Compound	Space group	Method	d ln M/d ln V	Modulus of hydrostatic compression [GPa]
MnTi2S6	P-3m1	r2SCAN+rVV10	0.30	31.3
Ti2CoRh	P4/mmm	r2SCAN	1.60	184